Simulation summary

Task: estimate the r2SCAN+rVV10 with HSE06 band edges result for a missing In atom in Ag2In2Te3S [C2] (in the growth that favours it most) (remark: further charges may be stable).
Answer: charge-state +1 formation energy (E_F at the VB maximum) 1.82 eV, charge-state 0 formation energy (E_F at the VB maximum) 2.00 eV, charge-state -1 formation energy (E_F at the VB maximum) 2.16 eV, charge-state -2 formation energy (E_F at the VB maximum) 3.15 eV and charge-state -3 formation energy (E_F at the VB maximum) 3.96 eV

Task: estimate the r2SCAN+rVV10 with HSE06 band edges result for a missing Zn atom in Zn5Te4S [Imm2] (site 2a at 0 0 0, in the growth that favours it most) (remark: further charges may be stable).
Answer: charge-state -1 formation energy (E_F at the VB maximum) 1.52 eV and charge-state -2 formation energy (E_F at the VB maximum) 2.19 eV

Q: What does r2SCAN with HSE06 band edges give for a substitutional Mg impurity at the In site in AgBi2InS5 [Cmc21] (in the growth that favours it most) (remark: further charges may be stable)?
A: The charge-state +1 formation energy (E_F at the VB maximum) is 0.64 eV and the charge-state -1 formation energy (E_F at the VB maximum) is 0.80 eV.

Task: estimate the r2SCAN+rVV10 with HSE06 band edges result for O on Sb's site in BaMg2Sb2 [P-3m1] (in the growth that favours it most).
Answer: charge-state +1 formation energy (E_F at the VB maximum) 1.98 eV, charge-state 0 formation energy (E_F at the VB maximum) 2.83 eV and charge-state -1 formation energy (E_F at the VB maximum) 4.15 eV

Task: estimate the r2SCAN with HSE06 band edges result for an O self-interstitial in Ba(NO3)Cl [Pnma] (in equilibrium with the phases into which the crystal would decompose) (remark: further charges may be stable).
Answer: charge-state +2 formation energy (E_F at the VB maximum) 0.25 eV, charge-state +1 formation energy (E_F at the VB maximum) 0.57 eV, charge-state 0 formation energy (E_F at the VB maximum) 1.76 eV, charge-state -1 formation energy (E_F at the VB maximum) 5.69 eV and charge-state -2 formation energy (E_F at the VB maximum) 9.54 eV

Task: estimate the r2SCAN with HSE06 band edges result for S vacancy in monoclinic Cu2SiS3 [Cc] (site 4a at 0.37 0.42 0.12, in the growth that favours it most) (remark: further charges may be stable).
Answer: charge-state 0 formation energy (E_F at the VB maximum) 1.43 eV, charge-state -1 formation energy (E_F at the VB maximum) 3.20 eV, charge-state -2 formation energy (E_F at the VB maximum) 5.17 eV, charge-state -3 formation energy (E_F at the VB maximum) 7.82 eV and charge-state -4 formation energy (E_F at the VB maximum) 10.68 eV

Q: What does r2SCAN with HSE06 band edges give for a substitutional Si impurity at the Sb site in wurtzite-derived Mg2SbN3 [Cmc21] (in equilibrium with the phases into which the crystal would decompose)?
A: The charge-state +3 formation energy (E_F at the VB maximum) is 1.68 eV, the charge-state +2 formation energy (E_F at the VB maximum) is 1.42 eV, the charge-state 0 formation energy (E_F at the VB maximum) is 1.70 eV and the charge-state -1 formation energy (E_F at the VB maximum) is 2.97 eV.

Q: What does r2SCAN with HSE06 band edges give for an Y self-interstitial in Gd2S3-type yttrium sesquioxide [Pnma] (in the growth that favours it most) (remark: further charges may be stable)?
A: The charge-state +3 formation energy (E_F at the VB maximum) is -5.13 eV.

Task: estimate the r2SCAN with HSE06 band edges result for a Sb-on-Ba antisite defect in BaSbO(BO3) [Pnma] (in the growth that favours it most).
Answer: charge-state +1 formation energy (E_F at the VB maximum) -1.65 eV, charge-state 0 formation energy (E_F at the VB maximum) 1.94 eV, charge-state -1 formation energy (E_F at the VB maximum) 4.78 eV and charge-state -2 formation energy (E_F at the VB maximum) 8.12 eV

Q: What does r2SCAN with HSE06 band edges give for a missing La atom in La2MgNiO6 [R-3] (in the growth that favours it most) (remark: further charges may be stable)?
A: The charge-state -2 formation energy (E_F at the VB maximum) is 7.94 eV and the charge-state -3 formation energy (E_F at the VB maximum) is 8.97 eV.

Task: estimate the r2SCAN+rVV10 with HSE06 band edges result for a missing Mg atom in MgHg3Se4 [P-43m] (in the growth that favours it most) (remark: further charges may be stable).
Answer: charge-state +4 formation energy (E_F at the VB maximum) 0.38 eV, charge-state +3 formation energy (E_F at the VB maximum) 0.61 eV, charge-state +2 formation energy (E_F at the VB maximum) 0.61 eV, charge-state 0 formation energy (E_F at the VB maximum) 1.40 eV, charge-state -1 formation energy (E_F at the VB maximum) 2.28 eV and charge-state -2 formation energy (E_F at the VB maximum) 2.33 eV

Q: What does r2SCAN with HSE06 band edges give for a substitutional F impurity at the O site in zinc orthosilicate-III [Pnma] (site 8d at 0.16 0.55 0.8, in the growth that favours it most) (remark: further charges may be stable)?
A: The charge-state +1 formation energy (E_F at the VB maximum) is -2.38 eV and the charge-state -1 formation energy (E_F at the VB maximum) is 6.61 eV.

Task: estimate the r2SCAN with HSE06 band edges result for a missing N atom in tungsten dinitride (WN2) [Fd-3m] (in equilibrium with the phases into which the crystal would decompose).
Answer: charge-state +1 formation energy (E_F at the VB maximum) 1.50 eV and charge-state 0 formation energy (E_F at the VB maximum) 2.87 eV

Q: What does r2SCAN with HSE06 band edges give for interstitial Zr in BaZrO3 [R-3c] (in the growth that favours it most)?
A: The charge-state +4 formation energy (E_F at the VB maximum) is -8.60 eV, the charge-state +3 formation energy (E_F at the VB maximum) is -5.04 eV, the charge-state 0 formation energy (E_F at the VB maximum) is 7.05 eV and the charge-state -1 formation energy (E_F at the VB maximum) is 11.29 eV.

Q: What does r2SCAN with HSE06 band edges give for Eu on Sc's site in calcite-type ScBO3 [R-3c] (in the growth that favours it most)?
A: The charge-state +1 formation energy (E_F at the VB maximum) is -0.42 eV and the charge-state -1 formation energy (E_F at the VB maximum) is 4.93 eV.

Task: estimate the r2SCAN with HSE06 band edges result for As vacancy in Ti2Rh2SbAs [Pm] (site 1b at 0.62 0.5 0.37, in the growth that favours it most) (remark: further charges may be stable).
Answer: charge-state +1 formation energy (E_F at the VB maximum) 2.96 eV, charge-state 0 formation energy (E_F at the VB maximum) 3.54 eV, charge-state -1 formation energy (E_F at the VB maximum) 4.24 eV, charge-state -2 formation energy (E_F at the VB maximum) 5.20 eV and charge-state -3 formation energy (E_F at the VB maximum) 6.41 eV